DFT results

According to HSE, MnAuF6 (space group No. 15) has a largest absolute integrated magnetization in any Mn atomic sphere of 2.56 Bohr magnetons and a largest absolute integrated magnetization in any Au atomic sphere of 0.60 Bohr magnetons.